Simulation summary

TlScSe2 (R-3m) was studied in r2SCAN+rVV10, where its average second-order on-site IFC of Tl atoms equals 27 N/m, its average second-order on-site IFC of Sc atoms equals 106 N/m and its average second-order on-site IFC of Se atoms equals 88 N/m.
Rh3InSnSe2 (R-3m) was studied in DFT-r2SCAN, where its average second-order on-site IFC of Rh atoms equals 171 N/m, its average second-order on-site IFC of In atoms equals 81 N/m, its average second-order on-site IFC of Sn atoms equals 80 N/m and its average second-order on-site IFC of Se atoms equals 196 N/m.
Within DFT-r2SCAN, alpha-Cs2MoO4 (Pnma) is found to have an average second-order on-site IFC of Cs atoms of 31 N/m, an average second-order on-site IFC of Mo atoms of 981 N/m and an average second-order on-site IFC of O atoms of 235 N/m.
Within DFT-r2SCAN, CaCuMg14O16 (Pmmm) is found to have an average second-order on-site IFC of Ca atoms of 282 N/m, an average second-order on-site IFC of Cu atoms of 201 N/m, an average second-order on-site IFC of Mg atoms of 178 N/m and an average second-order on-site IFC of O atoms of 189 N/m.
Within r2SCAN+rVV10, NaSnN (P63mc) is found to have an average second-order on-site IFC of Na atoms of 49 N/m, an average second-order on-site IFC of Sn atoms of 205 N/m and an average second-order on-site IFC of N atoms of 170 N/m.
ordered Ba0.2Sr0.8O (C2/m) was studied in DFT-r2SCAN, where its average second-order on-site IFC of Ba atoms equals 107 N/m, its average second-order on-site IFC of Sr atoms equals 115 N/m and its average second-order on-site IFC of O atoms equals 81 N/m.
Within r2SCAN+rVV10, HfP2S8 (P-4n2) is found to have an average second-order on-site IFC of Hf atoms of 239 N/m, an average second-order on-site IFC of P atoms of 374 N/m and an average second-order on-site IFC of S atoms of 166 N/m.
RaPH (R3m) was studied in r2SCAN+rVV10, where its average second-order on-site IFC of Ra atoms equals 59 N/m, its average second-order on-site IFC of P atoms equals 137 N/m and its average second-order on-site IFC of H atoms equals 103 N/m.
Tl2SnO3 (Pnma) was studied in DFT-r2SCAN, where its average second-order on-site IFC of Tl atoms equals 60 N/m, its average second-order on-site IFC of Sn atoms equals 364 N/m and its average second-order on-site IFC of O atoms equals 155 N/m.
Sc2S3 (R-3) was studied in DFT-r2SCAN, where its average second-order on-site IFC of Sc atoms equals 135 N/m and its average second-order on-site IFC of S atoms equals 117 N/m.
Within DFT-r2SCAN, ZnBeSe2 (Cm) is found to have an average second-order on-site IFC of Zn atoms of 111 N/m, an average second-order on-site IFC of Be atoms of 110 N/m and an average second-order on-site IFC of Se atoms of 154 N/m.
CuAuS4 (P2/c) was studied in DFT-r2SCAN, where its average second-order on-site IFC of Cu atoms equals 64 N/m, its average second-order on-site IFC of Au atoms equals 194 N/m and its average second-order on-site IFC of S atoms equals 157 N/m.
Within r2SCAN+rVV10, KPrSiS4 (P21) is found to have an average second-order on-site IFC of K atoms of 25 N/m, an average second-order on-site IFC of Pr atoms of 130 N/m, an average second-order on-site IFC of Si atoms of 325 N/m and an average second-order on-site IFC of S atoms of 139 N/m.
Within DFT-r2SCAN, Hf2ZrNi4Bi4 (I-42m) is found to have an average second-order on-site IFC of Hf atoms of 172 N/m, an average second-order on-site IFC of Zr atoms of 172 N/m, an average second-order on-site IFC of Ni atoms of 135 N/m and an average second-order on-site IFC of Bi atoms of 159 N/m.
Ti2FeNiSb2 (R3m) was studied in DFT-r2SCAN, where its average second-order on-site IFC of Ti atoms equals 161 N/m, its average second-order on-site IFC of Fe atoms equals 224 N/m, its average second-order on-site IFC of Ni atoms equals 157 N/m and its average second-order on-site IFC of Sb atoms equals 211 N/m.
ScFeC2 (P4/nmm) was studied in DFT-r2SCAN, where its average second-order on-site IFC of Sc atoms equals 178 N/m, its average second-order on-site IFC of Fe atoms equals 237 N/m and its average second-order on-site IFC of C atoms equals 295 N/m.
Within DFT-r2SCAN, La2Be2O5 (C2/c) is found to have an average second-order on-site IFC of La atoms of 203 N/m, an average second-order on-site IFC of Be atoms of 248 N/m and an average second-order on-site IFC of O atoms of 196 N/m.
Within DFT-r2SCAN, GdBiO4 (C2/c) is found to have an average second-order on-site IFC of Gd atoms of 204 N/m, an average second-order on-site IFC of Bi atoms of 422 N/m and an average second-order on-site IFC of O atoms of 172 N/m.
Within r2SCAN+rVV10, Ca2Al2Se5 (P-3m1) is found to have an average second-order on-site IFC of Ca atoms of 102 N/m, an average second-order on-site IFC of Al atoms of 151 N/m and an average second-order on-site IFC of Se atoms of 112 N/m.
LaRh3 (R-3m) was studied in DFT-r2SCAN, where its average second-order on-site IFC of La atoms equals 82 N/m and its average second-order on-site IFC of Rh atoms equals 137 N/m.
Within DFT-r2SCAN, BaZn2Si2 (I4/mmm) is found to have an average second-order on-site IFC of Ba atoms of 91 N/m, an average second-order on-site IFC of Zn atoms of 64 N/m and an average second-order on-site IFC of Si atoms of 110 N/m.
tetragonal TlSe was studied in r2SCAN+rVV10, where its average second-order on-site IFC of Tl atoms equals 65 N/m and its average second-order on-site IFC of Se atoms equals 74 N/m.
Nd3FeGaS7 (P63) was studied in DFT-r2SCAN, where its average second-order on-site IFC of Nd atoms equals 118 N/m, its average second-order on-site IFC of Fe atoms equals 65 N/m, its average second-order on-site IFC of Ga atoms equals 194 N/m and its average second-order on-site IFC of S atoms equals 116 N/m.
Sr2Al6O11 (Pnnm) was studied in DFT-r2SCAN, where its average second-order on-site IFC of Sr atoms equals 98 N/m, its average second-order on-site IFC of Al atoms equals 427 N/m and its average second-order on-site IFC of O atoms equals 279 N/m.